With r²SCAN, we obtain for LiZn₂InO₄ in I4̄2m a unit cell volume (16 atoms) of 196.9 Å³.